With Boltzmann transport at a constant relaxation time (r2SCAN's bands fitted to HSE06's, with spin-orbit coupling), we obtain for NbCl5 [C2/m] (temperature: 300, bands: hse06, doping: 19) a Seebeck coefficient with 10¹⁹ electrons per cm³ at 300 K from the bands alone of -481 μV/K, a conductivity mass with 10¹⁹ electrons per cm³ at 300 K of 3.48 mₑ, a complexity factor with 10¹⁹ electrons per cm³ at 300 K of 1.3, a peak power factor with electrons at 300 K for 10 fs of 8.6 μW/(cm K²), a peak power factor with electrons at 300 K for 10 fs along the best axis of 14.7 μW/(cm K²) and a ratio of the best axis's peak power factor with electrons at 300 K to the worst axis's at that doping of 8.9.